DFT results

Calculations on Sc4TiCu5 in P4/mmm with r²SCAN yield a bulk modulus K of 102 GPa.

Calculations on Zr3RhO in Cmcm, no. 63 with r²SCAN yield a bulk modulus K of 167 GPa.

Calculations on NbSbO4 in Pna21 with r²SCAN yield a bulk modulus K of 72 GPa.

With r²SCAN, we obtain for Zr2SiAs3 in P-4m2, no. 115 a bulk modulus K of 120 GPa.

With r2SCAN+rVV10, we obtain for La6SiAs2Se3 in C2/m a bulk modulus K of 71 GPa.

Calculations on Ni5ZrO4(BO3)2 in Pmc21 with r2SCAN+U yield a bulk modulus K of 169 GPa.

With r²SCAN, we obtain for AuSn in Fm-3m, no. 225 a bulk modulus K of 82 GPa.

Calculations on La3ScTi5Ga6 in F222, no. 22 with MACE-MPA-0 (machine-learned potential) yield a bulk modulus K of 60 GPa.

With r²SCAN, we obtain for BaAu6Ge2 in P4/mmm, no. 123 a bulk modulus K of 80 GPa.

With r²SCAN, we obtain for FeIr5 in P4/mmm a bulk modulus K of 326 GPa.

With r²SCAN, we obtain for Ca3Ag2In9 in Immm, no. 71 a bulk modulus K of 51 GPa.

Calculations on SrLa3Pt8 in R3m, no. 160 with r²SCAN yield a bulk modulus K of 150 GPa.

Calculations on ScRhPtGa in I-4m2, no. 119 with r²SCAN yield a bulk modulus K of 178 GPa.

With HSE06, we obtain for C in Fd-3m a bulk modulus K of 470 GPa. When it is measured, the bulk modulus is 442 GPa (cubic, 298 K).

With r²SCAN, we obtain for BaTe3 in P-421m a bulk modulus K of 26 GPa.

Calculations on V2MnRh3 in Cmmm, no. 65 with r²SCAN yield a bulk modulus K of 203 GPa.